Computed values

C₁₀H₁₄N₂O₈P₂Zn₂ (P2₁/c, No. 14) / r2SCAN+SOC / spin-orbit-induced spin splitting in the valence band 0.00 meV / coefficient α of the SOC-induced valence-band spin splitting 0.00 eV Å / spin splitting of the conduction band 0.00 meV / k-linear conduction-band spin-splitting coefficient 0.00 eV Å
Y₃Ga₅HfO₁₄ (P321, No. 150) / r2SCAN+SOC / spin-orbit-induced spin splitting in the valence band 6 meV / spin splitting of the conduction band 0.00 meV